Calculated properties

Calculations on KNa2AgCl4 (Cmcm) with r²SCAN+rVV10 yield a mean atomic volume of 25 Å^3/atom.
Calculations on Hf$_2$TiPt$_9$ (P$\bar{3}$m1, trigonal) (-2.25% (0001) biaxial strain) with MS-B86bl yield a mean atomic volume of 15 Å^3/atom.